## Sr2Mg(BO3)2 [C2/m], ion: H, by: interstitial
the learned potential PET-MAD (on structures that it relaxed and DFT didn't) results
H interstitial migration barrier (MLIP): 0.36 eV